SiC (space group P63) was studied in HSE, where its calculated Eg (direct) equals 3.94 eV, its ρ equals 3.13 g/cm³ and its decomposition energy (negative if stable) equals 90 meV/atom. When SiC (4-layer polytype, P63mc) is measured, the density is 3.21 g/cm³ (ceramic, sintered, mixed 4H/6H, powder with 0.6 wt% O). When SiC (cubic, F-43m) is measured, the smallest direct gap is 6.0 eV (300 K).
Within G0W0 from r²SCAN, BiGaGe7O18 (space group P42nm) is found to have a hole energy at the onset of rapid impact ionization from G₀W₀ of 6.6 eV, an electron lifetime τ(Ec + 15 eV) from G_0W_0 of 6.02 fs and a one-shot GW band gap adopted for the impact-ionization rate calculation of 2.59 eV.
A (001)-oriented surface of Ca3OsN3 (space group Cmcm) was studied in r²SCAN, where its surface energy σ equals 0.84 J m⁻².
NpTiI6 (space group P-31m) was studied in r²SCAN+U+rVV10, where its magnetization equals 0.11 T.
Within r²SCAN+rVV10, CH4O7P2Pu (space group P-1) is found to have a Bader volume averaged over Pu sites of 15.9 Å3, a Bader volume averaged over H sites of 3.7 Å3, a Bader volume averaged over C sites of 12.3 Å3, a Bader volume averaged over P sites of 3.4 Å3 and a Bader volume averaged over O sites of 15.8 Å3.
Within r²SCAN+rVV10 and r²SCAN, NbS3-I (space group P-1) is found to have a mean energy of the longitudinal polar phonons of 37 meV.
ScNi2Al3 (space group P6/mmm) was studied in r²SCAN, where its second-order elastic constant C11 equals 229 GPa, its second-order elastic constant C12 equals 79.5 GPa, its second-order elastic constant C13 equals 70.8 GPa, its second-order elastic constant C33 equals 273 GPa and its second-order elastic constant C44 equals 85.5 GPa.
Within r²SCAN, BaPb4SnS6 (space group C2/m) is found to have a cell volume per atom of 27.5 Å^3/atom.
Within r²SCAN+rVV10, a film of AuSn (10-10) on hexagonal MoS2 (0001) (remark: this method failed a lab check: work of separation) is found to have a work of separation W_sep of 0.39 J m⁻².
BaSr2Fe2O6 (space group I4/mmm) was studied in r²SCAN+U, where its Ba root mean square displacement (1D RMSD) at 0 K equals 0.035 angstrom, its Sr root mean square displacement (1D RMSD) at 0 K equals 0.040 angstrom, its Fe root mean square displacement (1D RMSD) at 0 K equals 0.038 angstrom and its O root mean square displacement (1D RMSD) at 0 K equals 0.062 angstrom.
AlVO4 (space group C2/m) (temperature: 300) was studied in HSE, where its largest eigenvalue of the κl tensor at 300 K (HSE06 + BTE) equals 17.88 W/m·K, its isotopically pure mean κL at 300 K (HSE06, BTE) equals 13.91 W/m·K, its relative contribution of four-phonon processes to the scattering of heat-carrying modes at 300 K, from the Boltzmann transport equation with HSE06 equals 8.3 %, its κ-weighted median phonon MFP (HSE06, BTE, 300 K) equals 50.0 nm, its κph(300 K) along a from HSE06 Boltzmann transport calculations equals 13.90 W/m·K and its lattice thermal conductivity along the b axis at 300 K from the Boltzmann transport equation with HSE06 equals 17.88 W/m·K.
Within r²SCAN+rVV10, CaLa5S6 (space group C2/m) is found to have a wavelength of the reflectance dip of 540 nm and a reflectivity at the dip of 14 %.